| compound | space group | case | method | result |
|---|---|---|---|---|
| Ti3TaNbC4N | Cm, No. 8 | Cu at infinite dilution | DFT-r2SCAN | solution energy of Cu relative to its pure element 3.04 eV; E_sol(Cu) at the solubility limit 3.04 eV; ΔV per Cu atom -0.4 Å³ |
| Zr5Si2C2N6 | R-3m | dilute Cu solute | DFT-r2SCAN | solution energy of Cu relative to its pure element 2.32 eV; E_sol(Cu) at the solubility limit 2.32 eV; ΔV per Cu atom -2.6 Å³; heat of solution at saturation minus that from the element 0.00 eV |